Computed values

## BiGdSr₂O₆ (P2₁/c)
DFT-r2SCAN results
m_e* along b: 0.59 m0
electron effective mass m_e* at 15° from the (001) normal: 0.61 m0
electron effective mass m_e* at 15° from a: 0.71 m0

## RaPdO2 (Cmcm)
DFT-r2SCAN results
effective mass of electrons along the crystallographic c axis: 0.62 m0
electron effective mass along the a axis: 1.1 m0
m_e* along b: 29 m0